1. Mg$_{14}$CoGa (space group Amm2): DFT (r2SCAN) N_3d(E$_{F}$) of Co in states/(eV·Co atom) 0.51, N_4s(E$_{F}$) of Ga in states/(eV·Ga atom) 0.082, N_4p(E$_{F}$) of Ga in states/(eV·Ga atom) 0.42